Simulation summary

Compound & Space group & Theory & Result \\
\hline
FrK$_{5}$Br$_{6}$ & C2/m & r2SCAN+rVV10 shifted to the HSE06 gap & n$_{∞}$ 1.62; high-frequency dielectric constant 2.63; refractive index n (λ = 589 nm) 1.65; long-wavelength birefringence 0.001; birefringence at 589 nm 0.001; constringence 38 \\
InAsSe$_{3}$ & Cmc2$_{1}$ & r2SCAN+rVV10 shifted to the HSE06 gap & n$_{∞}$ 3.56; high-frequency dielectric constant 12.7; refractive index n (λ = 589 nm) 4.95; long-wavelength birefringence 0.317; birefringence at 589 nm 1.303; direct absorption edge (α = 1 μm⁻¹) 1.80 eV \\